Calculated properties

| Compound | Symmetry | Method | Result |
|---|---|---|---|
| Y2Ir4CuGa3 | #115 | DFT (r2SCAN) | imaginary part of the dielectric constant due to interband transitions at 3 eV 15; imaginary part of the dielectric constant due to interband transitions at 5 eV 6.4 |
| SrSnO3/KTa0.25Nb0.75O3 on NdScO3(001) | - | a dielectric-dependent hybrid with spin–orbit coupling | VBO (first layer − the second layer) -0.651 eV; calculated Eg(first layer) 4.411 eV; calculated Eg(second layer) 2.973 eV |